DFT results

| Compound | Space group | Method | Mean atoms-in-molecules (AIM) charge on Zr [e] | Mean atoms-in-molecules (AIM) charge on Cr [e] | Mean atoms-in-molecules (AIM) charge on Si [e] |
|---|---|---|---|---|---|
| Zr2Cr3Si | Cmcm | r²SCAN | 1.14 | -0.27 | -1.46 |